DFT results

Sr2VN3 (C2/c), electrons / HSE06 with spin–orbit coupling / Seebeck coefficient at 900 K and a carrier concentration of 1e+18 cm⁻³: -663 μV/K / Seebeck coefficient at 900 K and a carrier concentration of 1e+19 cm⁻³: -465 μV/K / Seebeck coefficient at 900 K and a carrier concentration of 1e+20 cm⁻³: -271 μV/K / Seebeck coefficient at 900 K and a carrier concentration of 1e+21 cm⁻³: -103 μV/K
dicopper trioxide (Fdd2, no. 43), mobile electrons / HSE06 with spin–orbit coupling / Seebeck coefficient at 900 K and a carrier concentration of 1e+18 cm⁻³: -733 μV/K / Seebeck coefficient at 900 K and a carrier concentration of 1e+19 cm⁻³: -537 μV/K / Seebeck coefficient at 900 K and a carrier concentration of 1e+20 cm⁻³: -340 μV/K / Seebeck coefficient at 900 K and a carrier concentration of 1e+21 cm⁻³: -154 μV/K